PBEsol gives N3Ta4 (I4/mmm) a volume of the conventional unit cell (Z = 2) of 162.2 Å³ and a volume per atom of 11.59 Å³. r²SCAN gives Cl3FFeTl2 (Immm) (remark: not the ground state) a cell volume of 339.4 Å³ and a number of formula units Z of 2. r²SCAN+D4 gives A15 GeV3 (Pm-3n) a unit-cell volume (Z = 2) of 105.4 Å³ and a volume per atom of 13.18 Å³. PET-MAD-S 1.6 (machine-learned potential) predicts that HfSi (hafnium monosilicide) (Cmmm) (remark: doubtful: it relaxed to a cell whose proportions differ from the given one's by over 8%) has a cell volume (Z = 2) of 70.10 Å³. PBE gives CsMn2S6Sn (Cmcm) a volume of the unit cell of 1114 Å³ and a number of atoms in the cell of 40. r²SCAN+U predicts that CaMnF6 (C2/m) has a cell volume V (Z = 2) of 242.6 Å³. r²SCAN+rVV10 gives O5Y4 (P2) a volume of the unit cell of 1198 Å³ and a number of formula units Z of 8. r²SCAN predicts that Al3Mn4V2 (I4/mmm) has a unit cell volume of 248.4 Å³ and a number of formula units Z of 2. PBEsol predicts that Cr6HfN8Zr (Fmmm) (remark: not the ground state) has a unit cell volume (64 atoms) of 605.8 Å³ and a volume per atom of 9.466 Å³. r²SCAN predicts that Na8P2S (C2/m) has a cell volume (Z = 2) of 498.1 Å³. PET-MAD-S 1.6 (machine-learned potential) predicts that Cd4SSe4Zn (I-4) has a cell volume V of 535.5 Å³ and a number of atoms in the cell of 20. r²SCAN predicts that Ge7Nb10 (P-3m1) has a cell volume of 853.2 Å³, a number of atoms in the cell of 51 and a volume per atom of 16.73 Å³.